First-principles data

Mg5TiAl2 in C222 by LDA => unit cell volume (Z = 2) 303.1 Å³
NdMn2B2 in Fddd by GGA-PBE => unit cell volume (Z = 8) 540.8 Å³